Simulation summary

According to r²SCAN with spin–orbit coupling, p-type carriers in Ca3As2P (P-62m) (remark: The undoped crystal's own electrons and holes change the coefficient by 10 μV/K or more up to 10¹⁹ per cm³ at 300 K, up to 10²⁰ at 600 K and up to 10²⁰ at 900 K, and the second set's often at heavier doping and lower temperature too. Those values, of which some even have their sign reversed, hang on the gap, and on giving electrons and holes the same relaxation time. r2SCAN usually makes a gap too narrow. HSE06 gives these bands a gap of 0.37 eV) has a S at carrier concentration 1e+18 cm⁻³ and T = 300 K of -143 μV K⁻¹, a S at carrier concentration 1e+19 cm⁻³ and T = 300 K of 146 μV K⁻¹, a S at carrier concentration 1e+20 cm⁻³ and T = 300 K of 87 μV K⁻¹ and a S at carrier concentration 1e+21 cm⁻³ and T = 300 K of 30 μV K⁻¹.